{"compound": "VRh3(100) [Pm-3m]/MgGeN2(010) [Pna2_1] interface", "method": "r²SCAN+rVV10", "remark": "this method failed a lab check: work of separation", "work of separation (WoS) [J m⁻²]": 3.61}
{"compound": "trigonal Ti2TaS6", "space_group": "P-31m", "method": "r²SCAN+rVV10", "elastic tensor component C11 [GPa]": 169, "elastic tensor component C12 [GPa]": 32.7, "elastic tensor component C13 [GPa]": 9.8, "elastic tensor component C33 [GPa]": 46.4, "elastic tensor component C44 [GPa]": 14.4, "elastic tensor component C15 [GPa]": 4.4}